{"compound": "YPdBC", "space_group": "P4/nmm", "method": "r2SCAN+rVV10", "volume of the unit cell [Å³]": 107.8, "number of atoms in the cell": 8}
{"compound": "In2Ga2GeSiAs3P", "space_group": "Cm", "method": "r2SCAN+rVV10", "unit cell volume [Å³]": 474.6, "number of formula units Z": 2, "volume per atom [Å³]": 23.73}
{"compound": "WCu7", "space_group": "Fm-3m", "method": "optB88-vdW", "conventional cell volume [Å³]": 401.5, "number of formula units Z": 4}
{"compound": "TiWN2", "space_group": "P63/mmc", "method": "r²SCAN", "unit cell volume (8 atoms) [Å³]": 78.32}
{"compound": "Y6Ni2In", "space_group": "Immm", "method": "r²SCAN", "unit cell volume [Å³]": 926.6, "number of atoms in the cell": 36}
{"compound": "LiMgPdSb", "space_group": "F-43m", "method": "r2SCAN+rVV10", "cell volume (Z = 4) [Å³]": 279.7, "volume per atom [Å³]": 17.48}
{"compound": "TiRhCoCd", "space_group": "F-43m", "method": "GGA-PBEsol", "unit cell volume (Z = 4) [Å³]": 226.4}
{"compound": "BeIn2Br4", "space_group": "P21/m", "method": "r2SCAN+rVV10", "cell volume (14 atoms) [Å³]": 413.8}
{"compound": "MgScNS", "space_group": "P4/mmm", "method": "MACE-MPA-0 (machine-learned potential)", "cell volume (Z = 1) [Å³]": 57.26}
{"compound": "AsTe2", "space_group": "R-3m", "method": "HSE06+D3(BJ)", "unit-cell volume (hexagonal axes) [Å³]": 459.5, "number of atoms in the cell": 18}
{"compound": "RbIrSe2", "space_group": "P-3m1", "method": "GGA-PBEsol", "unit cell volume [Å³]": 95.78, "number of atoms in the cell": 4}
{"compound": "TlInMnSnI6", "space_group": "R3", "method": "GGA-PBEsol", "conventional cell volume (hexagonal axes) [Å³]": 1161, "number of atoms in the cell": 30, "volume per atom [Å³]": 38.69}
{"compound": "Cu6PtGa", "space_group": "P4/mmm", "method": "PET-OMat-S (machine-learned potential)", "volume of the unit cell [Å³]": 101.8, "number of atoms in the cell": 8, "volume per atom [Å³]": 12.72}
{"compound": "Ti2MoN3", "space_group": "Immm", "method": "PET-OMat-S (machine-learned potential)", "unit cell volume [Å³]": 117.1, "number of formula units Z": 2}
{"compound": "ZrIrGa5", "space_group": "P4/mmm", "method": "BEEF-vdW", "volume of the unit cell [Å³]": 123.7, "number of formula units Z": 1}
{"compound": "Li2VF6", "space_group": "R-3", "method": "r2SCAN+rVV10", "conventional cell volume (hexagonal axes, 81 atoms) [Å³]": 830.2, "volume per atom [Å³]": 10.25}